Calculated properties

With r2SCAN+rVV10, we obtain for Ag16Cd7Ge8IrTe8Se24 (space group P1) a volume of the conventional unit cell of 1718 Å³ and a number of formula units Z of 1.